Formula  Symmetry  System  Functional  Remark  Result  expt.
NaAgGa2Te4  I-4  -1.5% biaxial strain in the (001) plane  DFT-r2SCAN  -  lowest optical phonon at the zone centre (negative if imaginary) 26.04 cm⁻¹  -
monoclinic Mg4Mn5O18Te3  C2/c  -  r2SCAN+U  -  net magnetic moment 0.00 μB per atom  -
tetragonal AgAu2Pd  P4/mmm  -  DFT-r2SCAN  -  interband ε2 (3 eV) 12; interband ε2 (5 eV) 4.8  -
L12 CoNi3  Pm-3m  -  DFT-r2SCAN  -  shear modulus 92 GPa; Young's modulus 241 GPa  -
cubic Rh6SbSn  Fm-3m  -  PBEsol + SOC  -  resistivity at 300 K 33.0 μΩ cm  -
Sr3YPt8  R3m  -  DFT-r2SCAN  -  plasma frequency 4.02 eV; rms Fermi velocity 3.70 ×10⁵ m/s; resistivity times mean free path 12.6 ×10⁻¹⁶ Ω m²; lowest plasma frequency 3.99 eV; highest plasma frequency 4.09 eV; resistivity times mean free path along best axis 12.6 ×10⁻¹⁶ Ω m²  -
rhombohedral ordered Si0.125Ge0.875N2  R-3  -  PET-OMat-S (machine-learned potential)  -  volume 8.7 Å³ per atom  -
CsTaO3  P21/c  -  DFT-HSE06  -  net magnetic moment 0.00 μB per atom  -
monoclinic Cd2Cl6Pd  C2/c  -  r2SCAN+rVV10  -  electrons per atom (filled shells, Cd 4d) 10; band centre from the valence band top (filled shells, Cd 4d) -7.32 eV; electrons per atom (filled shells, Pd 4d) 8.8; band centre from the valence band top (filled shells, Pd 4d) -1.50 eV; electrons per atom (filled shells, Cl 3p) 5.5; band centre from the valence band top (filled shells, Cl 3p) -2.37 eV  -
MnAl3  I4/mmm  -  DFT-r2SCAN  -  formation energy -0.22 eV per atom  MnAl3 (phase not stated): formation enthalpy = -15.3 kcal/mol (298 K)
orthorhombic B4CaMn  Cmmm  -  DFT-r2SCAN  -  elastic constant (C11) 433 GPa; elastic constant (C12) 57.8 GPa; elastic constant (C13) 50.7 GPa; elastic constant (C22) 449 GPa; elastic constant (C23) 56.1 GPa; elastic constant (C33) 317 GPa  -
tetragonal CaSSeY  P4mm  -  DFT-HSE06  -  formation energy -2.14 eV per atom  -
orthorhombic Cd3Mg2Se2Te3  Imm2  (010)-oriented surface, 4.5 Å film  DFT-HSE06  -  surface electron affinity 3.36 eV  -
orthorhombic AlO5ScSr2  Cmc21  at 600 K  DFT-r2SCAN  -  frequency below which heat is carried (50%) 78 cm-1; frequency below which heat is carried (90%) 390 cm-1  -
a-Si0.69Al0.31O0.49N0.91  -  -  r2SCAN+rVV10  a learned potential made the glass  harmonic heat capacity (100 K) 0.186 J/(g K); harmonic heat capacity (150 K) 0.343 J/(g K); harmonic heat capacity (200 K) 0.488 J/(g K); harmonic heat capacity (250 K) 0.613 J/(g K); harmonic heat capacity (300 K) 0.717 J/(g K); harmonic heat capacity (400 K) 0.872 J/(g K)  -
triclinic NaP15  P-1  -  r2SCAN+rVV10  -  electron mass (at 16° from [110]) 0.56 m_e; electron mass (at 9° from [10−1]) 1.4 m_e; electron mass (at 20° from [1−11]) 2.5 m_e  -
tetragonal B2CLaNi2  I4/mmm  -  DFT-r2SCAN  -  rms displacement along one axis at 298 K (La) 0.069 Å; rms displacement along one axis at 298 K (Ni) 0.073 Å; rms displacement along one axis at 298 K (B) 0.080 Å; rms displacement along one axis at 298 K (C) 0.077 Å  -
monoclinic Fr2O3Th  C2/m  -  r2SCAN shifted to the HSE06 gap  -  onset of direct absorption at 1 per μm 4.11 eV; calculated onset above band gap 0.37 eV; onset of direct absorption at 10 per μm 5.29 eV; direct absorption at 589 nm 0.00 per μm; efficiency of an ideal solar cell 0.5 μm thick by direct absorption 0.1 %  -
orthorhombic ordered InAs0.4Sb0.6  Imm2  -  DFT-r2SCAN  -  lowest optical phonon at the zone centre (negative if imaginary) 38.07 cm⁻¹  -
CoNiPt  Imm2  -  DFT-r2SCAN  -  states at the Fermi level 0.69 per eV per atom  -
monoclinic Co2Sc4Sn5  P2/m  -  DFT-r2SCAN  -  electrons per atom (filled shells, Sc 3d) 2.0; band centre from the Fermi level (filled shells, Sc 3d) -1.96 eV; electrons per atom (filled shells, Co 3d) 7.9; band centre from the Fermi level (filled shells, Co 3d) -1.81 eV; electrons per atom (filled shells, Sn 5s) 1.5; band centre from the Fermi level (filled shells, Sn 5s) -7.64 eV  -
Mg2IrSn2  C2/m  -  DFT-r2SCAN  -  electrons per atom (filled shells, Ir 5d) 8.5; band centre from the Fermi level (filled shells, Ir 5d) -2.63 eV; electrons per atom (filled shells, Sn 5s) 1.6; band centre from the Fermi level (filled shells, Sn 5s) -7.64 eV; electrons per atom (filled shells, Sn 5p) 3.2; band centre from the Fermi level (filled shells, Sn 5p) -3.12 eV  -
LiAcAsH  P4/nmm  -  DFT-r2SCAN  -  volume 19.4 Å³ per atom  -
SrLaIr2Ga2  P-3m1  Cu substituting for Ir, 1 in 8  DFT-PBEsol  -  density of states within about 0.4 eV of the Fermi level 0.576 states/eV per atom  -
trigonal Au3CsSe2  P-3m1  (0001)-oriented surface, terminated by half a plane of Cs over Se, from the bulk band edges  r2SCAN+rVV10  -  surface electron affinity 2.02 eV  -
4H-CSi  -  substitutional vanadium on the Si site neighboring substitutional Mg on the Si site  DFT-HSE06  -  binding energy (positive if they attract) (Fermi level at the valence band's top) 0.23 eV; binding energy (positive if they attract) (Fermi level at mid-gap) 0.85 eV; binding energy (positive if they attract) (Fermi level at the conduction band's bottom) -0.79 eV; binding energy (positive if they attract) (between neutral defects) 1.29 eV  -
monoclinic Ge  C2/m  -  DFT-r2SCAN  -  lowest optical phonon at the zone centre (negative if imaginary) 58.31 cm⁻¹; mean lattice thermal conductivity at 300 K 23.36 W/(m K); mean lattice thermal conductivity at 300 K with a single isotope of each element 25.47 W/(m K)  Ge (diamond cubic, Fd-3m): thermal conductivity = 58.6 W/(m K) (298 K)
Hf(0001) on a Ca-terminated CaSnO3(010) substrate  -  -  r2SCAN+rVV10  this method failed its lab check  work of separation 1.75 J/m²; work of adhesion (at most twice the metal's surface energy) 1.75 J/m²; contact angle 101 degrees  -
cubic AuEuSbSr  F-43m  -  r2SCAN+rVV10 shifted to the HSE06 gap  -  direct absorption at 589 nm 80 per μm; efficiency of an ideal solar cell 0.5 μm thick by direct absorption 12.3 %  -
CaNi2O4  Pnma  (111) surface  DFT-r2SCAN  -  surface energy 1.31 J/m²  -
Zr2Ni2GaSb  I-42d  electrons  HSE06 + SOC  -  highest power factor over relaxation time (300 K) 14 ×10¹⁰ W/(m K² s); highest power factor over relaxation time (600 K) 34 ×10¹⁰ W/(m K² s); highest power factor over relaxation time (900 K) 58 ×10¹⁰ W/(m K² s)  -
tetragonal InZn3Zr12  P4/mmm  -  DFT-r2SCAN  -  states at the Fermi level 0.81 per eV per atom  -